{"compound": "(101̄0) Zr₂TiN surface", "space_group": "P6₃/mmc", "system": "slab: large", "method": "DFT-r2SCAN", "adsorption energy of CO by r2SCAN [eV]": -3.658}
{"compound": "CaCm(PO4)2", "space_group": "P-1", "method": "DFT-r2SCAN", "field gradient Vzz (Ca) [×10²¹ V/m²]": 2.32, "field gradient's asymmetry (Ca)": 0.37, "quadrupole coupling size (Ca) [MHz]": 2.29, "highest NQR line (Ca) [MHz]": 0.484}
{"compound": "Nb2Ni3Rh3", "space_group": "Pmmm", "method": "DFT-r2SCAN", "electrons per atom (filled shells, Nb 4d)": 4.1, "band centre from the Fermi level (filled shells, Nb 4d) [eV]": -3.44, "electrons per atom (filled shells, Ni 3d)": 8.8, "band centre from the Fermi level (filled shells, Ni 3d) [eV]": -1.96, "electrons per atom (filled shells, Rh 4d)": 8.3, "band centre from the Fermi level (filled shells, Rh 4d) [eV]": -3.19}
{"compound": "Pd₂SbTe₃", "space_group": "P3̄m1", "method": "DFT-r2SCAN", "reflectance (450 nm) [%]": 71, "reflectance (550 nm) [%]": 70, "reflectance (633 nm) [%]": 71, "reflectance (650 nm) [%]": 71}
{"compound": "Ni₂PdPt₈", "space_group": "C2/m", "method": "DFT-r2SCAN", "plasma frequency [eV]": 4.28, "rms Fermi velocity [×10⁵ m/s]": 3.25, "resistivity times mean free path [×10⁻¹⁶ Ω m²]": 10.3, "lowest plasma frequency [eV]": 4.20, "highest plasma frequency [eV]": 4.32, "resistivity times mean free path along best axis [×10⁻¹⁶ Ω m²]": 9.33}
{"compound": "Ca2CoRh4B4", "space_group": "Fmmm", "method": "DFT-r2SCAN", "mean interband ε2 from 800 to 2500 nm": 21}
{"compound": "ScRuSn", "space_group": "P4/nmm", "method": "DFT-r2SCAN", "states at the Fermi level [per eV per atom]": 0.61}
{"compound": "Ca₂RhPt₃Al₄", "space_group": "P4̄m2", "method": "DFT-r2SCAN", "absorption of a small sphere in water (400 to 700 nm) [μm²/μm³]": 24, "absorption of a small sphere in water (700 to 1350 nm) [μm²/μm³]": 4.6}
{"compound": "Cu₃Au₂Zn₂", "space_group": "C2/m", "method": "DFT-r2SCAN", "reflectance (450 nm) [%]": 50, "reflectance (550 nm) [%]": 72, "reflectance (633 nm) [%]": 82, "reflectance (650 nm) [%]": 84}
{"compound": "C₃H₆BiN₉O", "space_group": "P2₁/c", "method": "r²SCAN+rVV10", "electrons per atom (filled shells, Bi 6s)": 1.9, "band centre from the valence band top (filled shells, Bi 6s) [eV]": -9.08, "electrons per atom (filled shells, Bi 6p)": 1.5, "band centre from the valence band top (filled shells, Bi 6p) [eV]": -5.35, "electrons per atom (filled shells, C 2p)": 2.8, "band centre from the valence band top (filled shells, C 2p) [eV]": -5.13}
{"compound": "Y₂CoTi₂N₅", "space_group": "C2/m", "method": "DFT-r2SCAN", "formation energy [eV per atom]": -1.37}
{"compound": "TaIrCoAl", "space_group": "R3m", "method": "r²SCAN+rVV10", "calculated band gap [eV]": 0.47}